{"formula": "Sc4Au3", "sg": "R-3m", "xc": "r²SCAN+SOC", "volume per atom [Å³/atom]": 21.2}
{"formula": "Ca2CuZn2As3", "sg": "P63/mmc", "xc": "r2SCAN meta-GGA", "modulus of rigidity [GPa]": 43.6, "tensile modulus [GPa]": 108, "Poisson ratio (ν)": 0.23, "volumetric mass density [g/cm³]": 5.07, "bulk modulus [GPa]": 66.3, "A_U": 0.36}
{"formula": "CaScZrPt2", "sg": "I-4m2", "xc": "r2SCAN meta-GGA", "size of the Sc NMR quadrupolar coupling C_Q [MHz]": 17.2, "highest Sc NQR frequency [MHz]": 3.68, "V_zz(Zr) [×10²¹ V/m²]": 6.11, "η_Q(Zr)": 0.00, "size of the Zr NMR quadrupolar coupling C_Q [MHz]": 26.0, "highest Zr NQR frequency [MHz]": 7.80}
{"formula": "orthorhombic LiK3Si4", "sg": "#62", "xc": "r2SCAN meta-GGA", "CBM effective mass [m₀]": 0.86}
{"formula": "tetragonal beryllium sulfide", "sg": "#136", "case": "300 K", "xc": "r2SCAN meta-GGA", "lattice contribution to the thermal conductivity along a within one grain of size 100 nm [W/m-K]": 25, "phonon thermal conductivity in the b direction inside one 100 nm grain [W/m-K]": 25, "lattice thermal conductivity along the c axis within a single 100 nm grain [W/m-K]": 42}
{"formula": "amorphous Al2SiO5", "case": "Hf on Al's site, mean over sites, Fermi level at the valence band's top, against hcp Hf and fcc Al", "xc": "r2SCAN meta-GGA", "remark": "the same calculation in HSE06 failed its lab check; a learned potential made the glass", "formation energy in charge state +1 [eV]": -2.38, "formation energy in charge state 0 [eV]": 1.44, "formation energy in charge state -1 [eV]": 5.11}
{"formula": "Ni2In-type calcium fluoride", "sg": "#194", "case": "mobile electrons", "xc": "r²SCAN+SOC", "300 K Seebeck coefficient when doped to 1e+18 carriers per cubic centimeter [μV/K]": -444, "300 K Seebeck coefficient when doped to 1e+19 carriers per cubic centimeter [μV/K]": -250, "300 K Seebeck coefficient when doped to 1e+20 carriers per cubic centimeter [μV/K]": -91, "300 K Seebeck coefficient when doped to 1e+21 carriers per cubic centimeter [μV/K]": -22}
{"formula": "monoclinic DyTl3Sb2S6", "sg": "#12", "xc": "r²SCAN+rVV10", "d_NN(Dy–S) [Å]": 2.74, "d_NN(Sb–S) [Å]": 2.75, "d_NN(Tl–S) [Å]": 3.18}
{"formula": "orthorhombic U2KSe6", "sg": "#71", "case": "(011) surface plane, terminated by Se over U", "xc": "r²SCAN+rVV10", "outward displacement of the outermost Se atoms relative to the slab centre [Å]": -0.14}
{"formula": "Mn2FeAs2", "sg": "Ibam", "xc": "r2SCAN meta-GGA", "formation energy from the elements [eV per atom]": -0.31}
{"formula": "hexagonal Mn3LaGe2", "sg": "#194", "xc": "r2SCAN meta-GGA", "site-resolved magnetic moment (La) [μ_B]": -0.08, "site-resolved magnetic moment (Ge) [μ_B]": -0.08}
{"formula": "monoclinic Au2Y6Se3S", "sg": "#12", "xc": "r2SCAN meta-GGA", "elastic constant C11 [GPa]": 150, "elastic constant C12 [GPa]": 34.6, "elastic constant C13 [GPa]": 46.7, "elastic constant C22 [GPa]": 130, "elastic constant C23 [GPa]": 69.6, "elastic constant C33 [GPa]": 107}
{"formula": "A15 RhCr3", "xc": "PBEsol+DMFT", "largest paramagnetic-state d-shell local moment at long times [μ_B]": 0.548, "max. instantaneous d moment [μ_B]": 2.116}
{"formula": "hexagonal AlNbB4", "sg": "#191", "xc": "r2SCAN meta-GGA", "remark": "metallic, and in good metals electrons carry most of the heat", "bulk/shear modulus ratio": 1.26, "longitudinal elastic wave velocity (v_l) [km/s]": 9.73, "shear wave velocity [km/s]": 6.04, "mean sound speed [km/s]": 6.66, "Debye temperature θ_D [K]": 958, "lower limit of lattice thermal conductivity [W/m-K]": 2.8}
{"formula": "Zr2(PO4)2(SO4)", "sg": "Cc", "xc": "r2SCAN meta-GGA", "electron effective mass at 6° from the c axis [m₀]": 5.8, "effective mass of electrons at an angle of 6° to the normal of the (100) plane [m₀]": 9.1, "electron effective mass along b [m₀]": 11}
{"formula": "Sc3CoPt2", "sg": "P4/mmm", "case": "at 4 GPa", "xc": "DFT (PBEsol)", "remark": "doubtful", "highest spin moment of any atom [μ_B]": 0.499}
{"formula": "Ba3Ag2S4", "sg": "C2/m", "case": "electrons", "xc": "HSE06+SOC", "900 K Seebeck coefficient when doped to 1e+18 carriers per cubic centimeter [μV/K]": -593, "900 K Seebeck coefficient when doped to 1e+19 carriers per cubic centimeter [μV/K]": -398, "900 K Seebeck coefficient when doped to 1e+20 carriers per cubic centimeter [μV/K]": -221, "900 K Seebeck coefficient when doped to 1e+21 carriers per cubic centimeter [μV/K]": -78}
{"formula": "Ce5Cm3N8", "sg": "R-3m", "xc": "r2SCAN meta-GGA", "volume per atom [Å³/atom]": 16.2}
{"formula": "orthorhombic potassium gallium hydride", "sg": "#62", "case": "hydrogen-site vacancy, Wyckoff 8d, x = 0.08, y = 0.02, z = 0.82, at equilibrium with the competing phases the host would decompose into", "xc": "r²SCAN with HSE06 band edges", "remark": "further charges may be stable", "ΔH_f (E_F = E_VBM + E_g/2) [eV]": 0.43}
{"formula": "Ba2CuTeO6", "sg": "C2/m", "xc": "vdW-DF2", "remark": "it relaxed far from the starting structure", "computed band-gap energy [eV]": 0.68}
{"formula": "orthorhombic Ga4Ca2Sr", "sg": "#71", "case": "(001) biaxial strain, ε = +2.4%", "xc": "DFT (PBEsol)", "remark": "doubtful: the k-mesh, or the interpolation on it, may be too coarse; without LO-TO splitting", "highest Γ-point phonon frequency [1/cm]": 206}
{"formula": "cubic BiFe6Y12", "sg": "#204", "xc": "r2SCAN meta-GGA", "total magnetic moment per atom [μB/atom]": 0.46}
{"formula": "rhombohedral PtSr4O6", "sg": "#167", "xc": "r2SCAN meta-GGA", "average self-force constant of Sr [N/m]": 129, "average self-force constant of Pt [N/m]": 610, "average self-force constant of O [N/m]": 152}
{"formula": "tetragonal MoGeSi", "sg": "#129", "xc": "r2SCAN meta-GGA", "formation energy from the elements [eV per atom]": -0.27}